First-principles data

Q: What does DFT-r2SCAN give for Sn5Au8PtMg9Ge4 (I-4m2)?
A: The magnetic moment per formula unit is 0.00 μB.

Task: estimate the MS-B86bl result for TaRuNi4 (F-43m) (remark: another spin order may be lower).
Answer: magnetic moment per formula unit 1.37 μB

Task: estimate the DFT-r2SCAN result for Al12Mg16Tm (I-43m) (remark: 4f moments left out).
Answer: magnetic moment per formula unit 0.00 μB

Q: What does DFT-r2SCAN give for Sn2AuRh (P-3m1)?
A: The magnetic moment per formula unit is 0.00 μB.

Q: What does DFT-r2SCAN give for Cr9Co2S16 (R3m)?
A: The magnetic moment per formula unit is 20.00 μB.

Task: estimate the r²SCAN+rVV10 result for Li5BO4 (Aea2).
Answer: magnetic moment per formula unit 0.00 μB

Q: What does DFT-r2SCAN give for PrCu2Ga (Fm-3m) (remark: 4f moments left out)?
A: The magnetic moment per formula unit is 0.00 μB.

Task: estimate the DFT-HSE06 result for MnW4 (I4/m) (remark: other calculations of this phase find no net moment).
Answer: magnetic moment per formula unit 2.64 μB